Calculated properties

According to r2SCAN+rVV10, NaAcSe2 (R-3m) has an energy above hull of 0.0 meV/atom, a cohesive energy of 4.59 eV/atom, a density of 5.65 g/cm³ and a formation energy with spin-orbit coupling of -1.998 eV/atom.
According to r2SCAN+rVV10, C26H28N6 (P-1) has a shear modulus of 4.1 GPa, a Young's modulus of 11.1 GPa, a Poisson ratio of 0.34, a density of 1.27 g/cm³, a hydrostatic bulk modulus of 11.5 GPa and a universal anisotropy index of 13.
According to r2SCAN with HSE06 band edges, Ti vacancy in CaSc2TiO6 (R3) (in the growth that favours it most) has a formation energy with Fermi level in mid gap of 3.36 eV.
According to DFT-r2SCAN, ZrSiAs2 (Pm) has a nearest neighbours (Si–As) of 2.34 Å and a nearest neighbours (Zr–Si) of 2.81 Å.
At the DFT-r2SCAN level, AlPtMn (P6$_{3}$/mmc, no. 194) (remark: metallic, and in good metals electrons carry most of the heat) shows an electronic thermal conductivity by Wiedemann Franz at 300 K (PBEsol) of 56 W/(m K), a bulk over shear modulus of 2.80, a longitudinal sound speed of 4.68 km/s, a transverse sound speed of 2.30 km/s, a mean sound speed of 2.59 km/s, a Debye temperature of 313 K and a minimum lattice thermal conductivity of 0.85 W/(m K).
According to r2SCAN+rVV10, the trinickel boride (011)/aluminum niobate (110) interface has a shortest distance across of 1.84 Å and an interface dipole of 0.157 eV.
According to r2SCAN+U, Pu$_{2}$Br$_{2}$Cl$_{3}$ (C2/m, no. 12) has a site moments (Pu) of 5.17 μB and a site moments (Br) of -0.03 μB.
At the DFT-r2SCAN level, Zn$_{3}$PtBa$_{3}$ (C2/m, no. 12) shows a states at Fermi level with spin-orbit coupling of 0.60 per eV per atom.